compound & space group & case & theory & remark & result & lab value \\
\hline
Ca2Ag4In5 & Immm & - & r²SCAN & - & volume-normalized absorption cross section of a small nanosphere in water (400–700 nm) 16 μm²/μm³; volume-normalized absorption cross section of a small nanosphere in water (700–1350 nm) 4.2 μm²/μm³ & - \\
1L-SnS/1L-Sb₂Te₃ & - & - & r²SCAN+rVV10 with HSE06 band edges & this method failed a lab check: barrier for holes & band offset VBM(bottom layer) − VBM(top layer) 0.003 eV & - \\
monoclinic CoNi₂Se₆ & C2/m & - & r²SCAN+rVV10 & - & imaginary part of the dielectric constant due to interband transitions at 3 eV 9.4; imaginary part of the dielectric constant due to interband transitions at 5 eV 4.8 & - \\
cubic PtNi₇ & Fm3̄m & - & r²SCAN & - & shortest Ni–Ni bond length 2.52 Å; dNN(Ni–Pt) 2.52 Å & - \\
trigonal AmGaTeO₆ & P3̄1c & - & r²SCAN & - & Vzz(Ga) 1.75 ×10²¹ V/m²; Ga quadrupolar asymmetry parameter ηQ 0.19; magnitude of the Ga quadrupole coupling constant 7.25 MHz; highest nuclear quadrupole resonance frequency of gallium 3.65 MHz; Vzz(Te) 2.16 ×10²¹ V/m²; Te quadrupolar asymmetry parameter ηQ 0.21 & - \\
tetragonal Ir₂LaB₂C & I4/mmm & (110) slab, top layer half a plane of Ir, then LaB₂C & r²SCAN & - & directionally averaged tensile surface stress 1.1 N/m & - \\
MnCoIrGa & F-43m & - & r²SCAN & - & volume-normalized absorption cross section of a small nanosphere in water (400–700 nm) 10 μm²/μm³; volume-normalized absorption cross section of a small nanosphere in water (700–1350 nm) 5.1 μm²/μm³ & - \\
carbon occupying the silicon site at the interface of CaF₂ grown on (111)-oriented silicon & - & 1.95×10¹⁴ per cm² & HSE06 & an idealized interface; this method failed its lab check & total energy with the impurity replacing Si in the interior of Si minus that with it at the main interface site 0.02 eV; energy at the substitutional site in the third Si atomic layer relative to the main interface site 0.00 eV & - \\
rhombohedral Pt₂V₃Nb₃ & R32 & - & r²SCAN & - & niobium 4d occupation number per atom 4.3; occupied Nb 4d band center relative to the Fermi level -2.50 eV; vanadium 3d occupation number per atom 3.9; occupied V 3d band center relative to the Fermi level -1.65 eV; platinum 5d occupation number per atom 8.7; occupied Pt 5d band center relative to the Fermi level -4.58 eV & - \\
MoS2 & P-6m2 & - & HSE06 with spin–orbit coupling & - & S (undoped, 900 K) -164 μV/K & - \\
orthorhombic BeTe & Pnnm & - & r²SCAN+rVV10 & - & ρ_calc 4.81 g/cm3; cohesion energy 3.57 eV/atom & BeTe (F-43m): density = 5.09 g/cm³, cohesive energy = 661 kJ/mol (heats of formation) \\
Co2FeAl & Fm-3m & -3% biaxial strain in the (001) plane & PBEsol & - & calculated VBM–CBM gap 0.0 eV & - \\
monoclinic Ga₄Te₅S & Cm & - & PBEsol & - & orientationally averaged effective hole mass (harmonic average) 0.266 m0; Hill-averaged shear modulus GH 12.64 GPa; Young's modulus E in the Hill approximation 31.42 GPa; max. Γ phonon freq. (computed cell) 337.7 cm-1; alloy formation enthalpy from the I41md parent compounds Ga₂S₃ and Ga₂Te₃ -7.037 meV atom⁻¹; νH 0.243 & - \\
cubic GaPtNb & F4̄3m & - & r²SCAN & - & highest lattice vibrational frequency 254 cm-1; zone-center wavenumber νLO of the highest longitudinal mode 240 cm-1; arithmetic mean of the phonon frequencies 173 cm-1; Debye temperature from the mean phonon frequency 331 K; largest gap in the phonon spectrum 13 cm-1; zero-point energy correction 32.1 meV atom⁻¹ & - \\
InAl11O17 & P63/mmc & holes & HSE06 with spin–orbit coupling & - & S at carrier concentration 1e+18 cm⁻³ and T = 300 K 710 μV/K; S at carrier concentration 1e+19 cm⁻³ and T = 300 K 511 μV/K; S at carrier concentration 1e+20 cm⁻³ and T = 300 K 313 μV/K; S at carrier concentration 1e+21 cm⁻³ and T = 300 K 118 μV/K & - \\
cubic IrMg₃Sr & Pm3̄m & - & r²SCAN & - & volume 26 Å3/atom & - \\
tetragonal ZnRu₅Nb₄ & P4/mmm & Nb(Ru)× (next to 8 Nb and 6 Ru), 40-atom cell & BEEF-vdW & - & DOS within ~0.4 eV of EF 0.872 states/eV per atom & - \\
monoclinic AlAu₈Cu₂ & C2/m & - & r²SCAN & - & imaginary part of the dielectric constant due to interband transitions at 0.5 eV 94; imaginary part of the dielectric constant due to interband transitions at 0.75 eV 51; imaginary part of the dielectric constant due to interband transitions at 1 eV 24; imaginary part of the dielectric constant due to interband transitions at 1.25 eV 13; imaginary part of the dielectric constant due to interband transitions at 1.5 eV 7.8; imaginary part of the dielectric constant due to interband transitions at 2 eV 6.1 & - \\
hexagonal Al₂CuAgO₄ & P6̄m2 & Al(Cu), in the growth that favours it most & r²SCAN with HSE06 band edges & further charges may be stable & formation energy (charge +2, Fermi level at VBM) 2.98 eV; formation energy (charge +1, Fermi level at VBM) 4.06 eV; formation energy (charge 0, Fermi level at VBM) 5.82 eV & - \\
1L-ZrNCl/1L-GaS & - & - & r²SCAN+rVV10 with HSE06 band edges & - & band offset CBM(top layer) − CBM(bottom layer) -1.02 eV & - \\
trigonal CrGaAg₂O₄ & P3̄m1 & - & r²SCAN+U & - & electron effective mass in the ab plane 0.67 m0; effective electron mass in the c direction 0.41 m0 & - \\
SrCa2Se3 & P-3m1 & - & r²SCAN+rVV10 & - & energy above the convex hull 9 meV atom⁻¹; cohesion energy 4.76 eV/atom; ρ_calc 4.11 g/cm3 & - \\
hexagonal Cu₉Mg₂Nd & P6₃/mmc & - & r²SCAN & - & real dielectric function ε1(633 nm) -14; imaginary part of the dielectric constant at a wavelength of 633 nm 9.1 & - \\
La2Pd4AsP3 & P-4m2 & - & r²SCAN & - & real dielectric function ε1(633 nm) 2.5; imaginary part of the dielectric constant at a wavelength of 633 nm 11 & - \\
OsTe2 & Pnnm & Os vacancy & r²SCAN with HSE06 band edges & further charges may be stable & ZPL position for electron capture by a center of charge 0 0.63 eV; relaxation energy E_rel (electron capture, initial charge 0) 0.07 eV; emission maximum assuming radiative electron capture by a center of charge 0 0.57 eV; full width at half maximum of the emission band at 300 K for electron capture at charge 0 0.14 eV & - \\
trigonal MnBiLiF₆ & P3̄1c & - & r²SCAN+U & - & bismuth 6s occupation number per atom 1.9; VBM-referenced center of mass of the occupied Bi 6s partial DOS -8.65 eV; bismuth 6p occupation number per atom 0.9; VBM-referenced center of mass of the occupied Bi 6p partial DOS -5.64 eV; manganese 3d occupation number per atom 5.1; VBM-referenced center of mass of the occupied Mn 3d partial DOS -1.75 eV & - \\
cubic Ga₃InAs₄ & P4̄3m & hole transport & r²SCAN with spin–orbit coupling & The undoped crystal's own electrons and holes change the coefficient by 10 μV/K or more up to 10¹⁸ per cm³ at 600 K and up to 10¹⁹ at 900 K, and the second set's often at heavier doping and lower temperature too. Those values hang on the gap, and on giving electrons and holes the same relaxation time. r2SCAN usually makes a gap too narrow. HSE06 gives these bands a gap of 0.89 eV & S at carrier concentration 1e+18 cm⁻³ and T = 300 K 446 μV/K; S at carrier concentration 1e+19 cm⁻³ and T = 300 K 254 μV/K; S at carrier concentration 1e+20 cm⁻³ and T = 300 K 103 μV/K; S at carrier concentration 1e+21 cm⁻³ and T = 300 K 40 μV/K & - \\
orthorhombic Zn₂Ir₂W & Cmmm & - & r²SCAN & - & R(450 nm) 60 %; R(550 nm) 57 %; R(633 nm) 58 %; R(650 nm) 58 % & - \\
tetragonal Ti₂Sc₂Sb₂N & I4/mmm & - & r²SCAN & - & shear elastic modulus 53.6 GPa; elastic modulus (E) 137 GPa; Poisson's ratio 0.28; ρ_calc 5.73 g/cm3; bulk modulus under hydrostatic loading 101 GPa; elastic anisotropy (universal index) 0.51 & - \\
orthorhombic AlBa₃O₄ & Pnma & at 300 K & r²SCAN & - & lattice thermal conductivity (κl) along [100] 1.5 W/mK; b-direction phonon thermal conductivity kph 1.6 W/mK; c-axis phonon thermal conductivity kph 1.5 W/mK & - \\
monoclinic AgB₄O₆F & C2 & - & HSE06 & - & calculated VBM–CBM gap 5.5 eV & - \\
orthorhombic BaGeOF₄ & Pbcm & La(Ba) & r²SCAN with HSE06 band edges & further charges may be stable & number of unpaired spins in charge state +1 0.00; number of unpaired spins in charge state 0 1 & - \\